Q: What does PET-OMat-S (machine-learned potential) give for TiNi (nitinol) (R-3m) (remark: doubtful: it relaxed to a cell whose proportions differ from the given one's by over 8%)?
A: The unit cell volume (hexagonal axes) is 82.70 Å³ and the number of atoms in the cell is 6.

Task: estimate the DFT (r2SCAN) result for LiGaO2 (lithium gallate) (P3221).
Answer: unit cell volume 124.7 Å³, number of formula units Z 3 and volume per atom 10.39 Å³

Q: What does hybrid DFT (HSE06) give for Mg2YIn5O2 (I4/mmm)?
A: The unit cell volume (Z = 2) is 462.1 Å³.

Task: estimate the DFT (r2SCAN) result for InGa5N6 (P31m).
Answer: unit cell volume (Z = 1) 143.9 Å³

Task: estimate the DFT (r2SCAN) result for Nb3C (P-31m).
Answer: unit cell volume (8 atoms) 124.0 Å³

Q: What does DFT-PBEsol give for Y3Ag3Si2Ge (P-62m)?
A: The unit cell volume (Z = 1) is 175.9 Å³.

Q: What does r²SCAN+rVV10 give for RbAl3Te5 (Cm)?
A: The unit cell volume (Z = 2) is 635.2 Å³ and the volume per atom is 35.29 Å³.

Task: estimate the SevenNet-l3i5 (machine-learned potential) result for LiAlMn4Se8 (F-43m) (remark: not the ground state).
Answer: unit cell volume (Z = 4) 1223 Å³

Task: estimate the DFT-PBEsol result for Ga3AlAs2P2 (Cmm2).
Answer: unit cell volume 342.6 Å³ and number of formula units Z 2

Task: estimate the DFT (r2SCAN) result for Zr3Sn (Pm-3m).
Answer: unit cell volume (4 atoms) 89.20 Å³

Task: estimate the DFT-PBEsol result for bcc copper.
Answer: unit cell volume 22.80 Å³, number of atoms in the cell 2 and volume per atom 11.40 Å³

Q: What does DFT-PBE give for EuAl2Si2 (P-3m1)?
A: The unit cell volume is 106.6 Å³ and the number of atoms in the cell is 5.